According to r2SCAN+rVV10, GdOI in P4/nmm has an avg. spin mag. moment per Gd (own + induced) of 7 Bohr magnetons.

According to DFT (r2SCAN), CoPd in P4/mmm has a number of electrons in occupied 3d states per Co atom of 7.6, a Co 3d-band center vs. E_F (occupied states) of -2.69 eV, a number of electrons in occupied 4d states per Pd atom of 9.3 and a Pd 4d-band center vs. E_F (occupied states) of -3.46 eV.

According to DFT (r2SCAN), TaPd2Cu in Pmmn has a modulus of rigidity of 73.6 GPa, a Young's modulus (Y) of 198 GPa, a lateral contraction ratio ν of 0.35, a crystallographic density D_x of 13.1 g/cm³, a bulk modulus of 215 GPa and a universal anisotropy index A^U of 0.59.

According to DFT (r2SCAN), Zr3GeN in Cmcm has a mean Bader atomic volume of zirconium of 15.6 Å3, a mean Bader atomic volume of germanium of 24.8 Å3 and a mean Bader atomic volume of nitrogen of 12.7 Å3.

According to DFT (r2SCAN), GaZr6N4 in Cmcm has a calculated band gap of 0.00 eV.

At the G0W0 with the Bethe-Salpeter equation (from r2SCAN) level, Cs2Mg2Be3F12 in P213 shows a calculated optical band gap (G0W0-BSE) of 11.47 eV, a lowest G₀W₀-BSE excitation energy at Q = 0 of 11.48 eV and a calculated E_b of the optical-gap exciton of 1.26 eV.

According to DFT (r2SCAN), Pt2Ga3 in P-3m1 has a ρ(300 K) of 22.3 uOhm cm.

According to r2SCAN+rVV10, W2B(101) grown on AlSb(110) (remark: this method failed a lab check: work of separation) has a work of separation per unit area of 2.74 J/m2.

According to DFT (r2SCAN), Ni2RuRh in I-4m2 has a mean Bader atomic volume of nickel of 10.2 Å3, a mean Bader atomic volume of ruthenium of 13.8 Å3 and a mean Bader atomic volume of rhodium of 13.9 Å3.

According to r2SCAN with HSE06 band edges, the CdZnTe2(001)–HfMo2 interface (remark: this method failed its lab check) has an n-type SBH of 0.74 eV and a p-type SBH of 0.74 eV.

According to r2SCAN+SOC, the (11-20) surface of CdZn4S2Se3 in R3m (4.0 Å film) (remark: doubtful: it includes the strain energy of another functional's geometry) has a surface energy γ of 0.35 J/m2.

According to hybrid DFT (HSE06), YAgSe2 in P-421m has a calculated smallest direct gap of 1.83 eV and a calculated fundamental gap including spin–orbit effects of 1.83 eV.

According to DFT (r2SCAN), NbV3Mo4 in P4/mmm (remark: metallic, and in good metals electrons carry most of the heat) has a K/μ of 3.40, a longitudinal sound velocity v_L of 6.09 km/s, a S-wave velocity V_S of 2.80 km/s, a Debye velocity of 3.15 km/s, a T_D of 382 K and a minimum lattice thermal conductivity κ_min of 1.1 W/m-K.

According to r2SCAN+D3(BJ), neutral S on the Se site (site 7 of 7) in ordered VPtS0.5Se3.5 in Pm (pure-element reservoirs, 24-atom supercell) has an E_f of -0.15 eV.

At the DFT (r2SCAN) level, Y3Pd2Ga3Ge in P-62m shows a bulk modulus B of 93 GPa.

At the DFT (r2SCAN) level, Sc2Pd2In in P42/mnm shows an E_f of -0.87 eV atom⁻¹.

At the HSE06+SOC level, Zn3In2S6 in P3m1 shows a 600 K conductivity-to-relaxation-time ratio (undoped) of 0.0028 ×10¹⁸ per Ω m s and a 900 K conductivity-to-relaxation-time ratio (undoped) of 0.050 ×10¹⁸ per Ω m s.

At the r2SCAN+rVV10 level, AuSb3 in R-3m shows an absorptive part of the interband relative permittivity at 3 eV of 4.5 and an absorptive part of the interband relative permittivity at 5 eV of 2.1.

At the DFT (r2SCAN) level, ordered Ba0.2Sr0.2Ca0.6 in Cmcm shows a number of electrons in occupied 5p states per Ba atom of 6.0 and a Ba 5p-band center vs. E_F (occupied states) of -14.42 eV.

According to DFT (r2SCAN), YAgSeS in P21 has a conduction-band effective mass at 16° from the a axis of 0.39 mₑ and an electron effective mass perpendicular to that direction of 0.55 mₑ.

According to DFT-PBEsol, Cr substituting for Ge in spinel nickel orthogermanate (1 of 4 replaced) (remark: doubtful) has a total spin moment m_s of the cell of 14 Bohr magnetons and a maximum spin magnetic moment on a single atom of 1.527 Bohr magnetons.

According to DFT (r2SCAN), the (0001) surface plane of hexagonal dilithium peroxide in P63/mmc (outermost layer half a layer of Li, subsurface O) has a surface energy γ of 0.97 J/m2.

At the DFT (r2SCAN) level, interstitial Cl in cubic SrTaO3 (remark: with the framework broken) shows a binding energy of an extra chlorine atom to the host lattice of -0.63 eV.

At the DFT (r2SCAN) level, the (010) surface plane of B5PAs2Sb2 in Imm2 (3.5 Å thick layer) shows a surface energy γ of 0.98 J/m2.

According to DFT (r2SCAN), LaIrCuGa5 in Imm2 (remark: metallic, and in good metals electrons carry most of the heat) has a K/μ of 2.30, a longitudinal sound velocity v_L of 4.25 km/s, a S-wave velocity V_S of 2.23 km/s, a Debye velocity of 2.49 km/s, a T_D of 284 K and a minimum lattice thermal conductivity κ_min of 0.71 W/m-K.

According to r2SCAN+SOC, TlTaOCl4 in C2 has a spin-splitting energy ΔE (VB) of 0.00 meV, a spin-splitting energy ΔE (CB) of 0.00 meV and a linear spin-splitting coefficient of the conduction band of 0.07 eV Å.

At the r2SCAN+rVV10 level, HgCd3Te4 in P-43m shows a crystallographic density D_x of 6.28 g/cm³, an E_hull (compound itself excluded from the hull) of 4 meV per atom and a crystal binding energy relative to isolated atoms of 2.27 eV atom⁻¹.

According to r2SCAN+U, BaLa4Cr4TiO15 in Cmmm has a Cr–O nearest-neighbor distance of 1.94 Å, a Ti–O nearest-neighbor distance of 1.95 Å, a La–O nearest-neighbor distance of 2.61 Å and a Ba–O nearest-neighbor distance of 2.77 Å.

According to hybrid DFT (HSE06), a Nb vacancy in Ba2GaNbO6 in Fm-3m has an acceptor ionization energy (0/-) of 1.78 eV, an E_c − ε(0/-) of 3.03 eV, an ε(-/2-) − E_v of 1.83 eV, an E_c − ε(-/2-) of 2.98 eV, an ε(2-/5-) − E_v of 1.91 eV and an E_c − ε(2-/5-) of 2.90 eV.

At the DFT (r2SCAN) level, TaPd4Au4 in I4/mmm (remark: metallic, and in good metals electrons carry most of the heat) shows a K/μ of 3.34, a longitudinal sound velocity v_L of 3.95 km/s, a S-wave velocity V_S of 1.83 km/s, a Debye velocity of 2.06 km/s, a T_D of 242 K and a minimum lattice thermal conductivity κ_min of 0.66 W/m-K.

According to hybrid DFT (HSE06), As substituting for Te in zinc-blende cadmium(II) telluride in F-43m has a total spin moment for q = -1 of 0 Bohr magnetons.

At the r2SCAN+rVV10 level, MoTe2 on ZrS2 (remark: unreliable, as it has next to no gap) shows a binding energy E_b of 15.8 meV/Å^2, an interlayer distance d of 3.57 Å and a dipole-induced potential step at the interface of -0.243 eV.